According to r²SCAN+rVV10, Sn(100) on top of Ta$_{2}$C(01$\bar{1}$2) has a reversible work per unit area to separate the interface into two free surfaces of 2.75 J/m2, a work of adhesion (limited to the metal's work of cohesion) of 1.19 J/m2, a contact angle (CA) of 0 degrees and an equilibrium interface separation d$_{eq}$ of 1.94 Å.

According to r²SCAN+rVV10, AuInTe$_{2}$ (Pccm, orthorhombic) has an in-plane electron mass of 0.24 m0, a conduction-band density-of-states effective mass of 0.26 m0, a conduction-band effective DOS at room temperature of 3.3e+18 cm^-3, a gap to the next-higher conduction band of 1.31 eV, an effective mass of holes of 0.49 m0 and an in-plane hole effective mass of 0.39 m0.